First-principles data

| compound | space group | system | theory | remark | S (600 K, doping 1e+18 cm⁻³) [μV/K] | S (600 K, doping 1e+19 cm⁻³) [μV/K] | S (600 K, doping 1e+20 cm⁻³) [μV/K] | S (600 K, doping 1e+21 cm⁻³) [μV/K] |
|---|---|---|---|---|---|---|---|---|
| LiGeBO4 | I-4, No. 82 | positive charge carriers (holes) | r2SCAN + spin-orbit coupling | - | 887 | 689 | 491 | 292 |
| C4H6FKN2O6S | P-1, No. 2 | conduction electrons | r2SCAN + spin-orbit coupling | The electrons are so heavy that they may hop rather than move in bands, which the calculation assumes | -764 | -565 | -366 | -161 |
| Ba2SiSe3S | P2_1/m, No. 11 | conduction electrons | HSE06 + spin-orbit coupling | - | -609 | -412 | -223 | -87 |
| SrY2S4 | Pnma, No. 62 | conduction electrons | HSE06 + spin-orbit coupling | - | -520 | -323 | -144 | -43 |
| Pb3SnTe4 | Pm-3m, No. 221 | positive charge carriers (holes) | r2SCAN + spin-orbit coupling | The undoped crystal's own electrons and holes change the coefficient by 10 μV/K or more up to 10¹⁹ per cm³ at 300 K, up to 10²⁰ at 600 K and up to 10²⁰ at 900 K, and the second set's often at heavier doping and lower temperature too. Those values, of which some even have their sign reversed, hang on the overlap, and on giving electrons and holes the same relaxation time. r2SCAN can close a real gap. HSE06 gives these bands no gap | -26 | 11 | 148 | 78 |
| LaCoAl4 | Pmma, No. 51 | conduction electrons | r2SCAN + spin-orbit coupling | The undoped crystal's own electrons and holes change the coefficient by 10 μV/K or more up to 10²¹ per cm³ at 300 K, up to 10²¹ at 600 K and up to 10²¹ at 900 K, and the second set's often at heavier doping and lower temperature too. Those values hang on the overlap, and on giving electrons and holes the same relaxation time. HSE06 gives these bands no gap | -9 | -10 | -13 | -38 |
| Sc3VO7 | C222_1, No. 20 | conduction electrons | r2SCAN + spin-orbit coupling | - | -728 | -530 | -334 | -156 |
| RbLaO2 | R-3m, No. 166 | positive charge carriers (holes) | HSE06 + spin-orbit coupling | - | 808 | 609 | 412 | 226 |
| Y2Ti4O11 | C2/c, No. 15 | positive charge carriers (holes) | r2SCAN + spin-orbit coupling | The holes are so heavy that they may hop rather than move in bands, which the calculation assumes | 813 | 615 | 417 | 222 |
| BiInAl2S6 | C2/c, No. 15 | conduction electrons | r2SCAN + spin-orbit coupling | - | -626 | -428 | -234 | -61 |
| AgIr(SO4)2 | C2/m | holes | HSE06 + spin-orbit coupling | - | 778 | 579 | 380 | 179 |
| Zn3Se2S | Cc | holes | r2SCAN + spin-orbit coupling | - | 625 | 428 | 241 | 103 |
| huntite-type erbium aluminum borate | - | conduction electrons | HSE06 | - | -742 | -544 | -346 | -152 |
| CaLaCuSe2S | Cmcm, No. 63 | positive charge carriers (holes) | r2SCAN + spin-orbit coupling | - | 711 | 513 | 320 | 151 |
| pyrite-type SiN2 | - | positive charge carriers (holes) | r2SCAN + spin-orbit coupling | - | 735 | 537 | 339 | 149 |
| Sr5P4 | Cmce, No. 64 | positive charge carriers (holes) | r2SCAN + spin-orbit coupling | The undoped crystal's own electrons and holes change the coefficient by 10 μV/K or more up to 10¹⁸ per cm³ at 900 K, and the second set's often at heavier doping and lower temperature too. Those values hang on the gap, and on giving electrons and holes the same relaxation time. r2SCAN usually makes a gap too narrow. HSE06 gives these bands a gap of 1.49 eV | 606 | 408 | 212 | 46 |
| Sb2O(SO4)(TeO3) | P-1, No. 2 | positive charge carriers (holes) | r2SCAN + spin-orbit coupling | - | 683 | 485 | 290 | 119 |
| Ca2GeB2O7 | P-42_1m, No. 113 | positive charge carriers (holes) | HSE06 + spin-orbit coupling | The holes are so heavy that they may hop rather than move in bands, which the calculation assumes | 868 | 670 | 471 | 274 |
| Mg3Al2N4 | C2/c | holes | HSE06 + spin-orbit coupling | - | 736 | 538 | 341 | 153 |
| ZnInGaTe2Se2 | C2, No. 5 | positive charge carriers (holes) | HSE06 + spin-orbit coupling | - | 512 | 319 | 162 | 89 |
| plumboselite (Pb3O2(SeO3)) | Cmc2_1, No. 36 | conduction electrons | r2SCAN + spin-orbit coupling | - | -607 | -412 | -240 | -116 |
| SrAg2O4 | I4_1/a, No. 88 | conduction electrons | HSE06 + spin-orbit coupling | - | -704 | -506 | -309 | -125 |
| KI (potassium iodide) | Fm-3m, No. 225 | positive charge carriers (holes) | HSE06 + spin-orbit coupling | - | 702 | 504 | 309 | 135 |
| Ca(N3)2 (calcium azide) | Fddd, No. 70 | conduction electrons | HSE06 + spin-orbit coupling | - | -582 | -385 | -200 | -89 |